Computed values

According to r2SCAN meta-GGA, Ca2MoCu in Cmcm (remark: the magnetic order is undecided) has a magnetic moment of 0.03 μB per formula unit. According to r2SCAN meta-GGA, Ca6FeCrN6 in Amm2 has a total spin moment of 0.00 μB per formula unit. At the r2SCAN meta-GGA level, BaHgPb in P-3m1 shows a magnetic moment per formula unit of 0.00 μB. According to PBE+U, Pb2SnV6O18 in R3m has a total magnetic moment of 0.00 μB/formula unit. At the r2SCAN meta-GGA level, Li3FeP2O8 in P2_1/m shows a magnetic moment of 0.00 μB per formula unit. According to r2SCAN meta-GGA, TmWN3 in C2/c (remark: 4f moments left out) has a magnetic moment per formula unit of 0.00 μB. According to mBEEF, CrC in Fm-3m (remark: other calculations of this phase find no net moment) has a net magnetic moment of 1.91 μB per formula unit. At the rev-vdW-DF2 level, Ge2AsTe2 in R3m shows a M_tot per f.u. of 0.00 μB. According to r2SCAN meta-GGA, Mn4Fe3Ni in P4/mmm (remark: doubtful: the cells may be in different spin or electronic states, so their differences needn't come from the stated change; another spin order may be lower) has a magnetic moment per formula unit of 17.16 μB. At the r2SCAN+rVV10 level, CaPb3Te4 in Pm-3m shows a magnetic moment of 0.00 μB/formula unit. According to r2SCAN+U, Cs9Mn5F24 in I4/mmm (remark: the magnetic order is undecided) has a total spin moment of 4.00 μB/formula unit. At the r2SCAN meta-GGA level, Cs2PtIrO4 in C2/m (remark: the magnetic order is undecided) shows a total moment μ_tot of 0.38 μB per formula unit. At the DFT (PBE) level, MgZr in P-6m2 shows a total spin moment of 0.00 μB/formula unit. At the r2SCAN+rVV10 level, Bi2GaSnTe6 in P-1 shows a total spin moment of 0.00 μB/formula unit. At the DFT-LDA level, pyrite-type nickel diphosphide shows a magnetic moment of 0.00 μB/formula unit. According to r2SCAN+rVV10, KSrPS4 in Pnma has a magnetic moment of 0.00 μB per formula unit.